First-principles data

[r2SCAN with the coupling to phonons] cubic cobalt beryllium silicide (CoBe4Si) [F-43m], spin-orbit: if heavy: Sommerfeld coefficient γ (r2SCAN, SOC-corrected where applicable) = 4.95 mJ/(mol K²)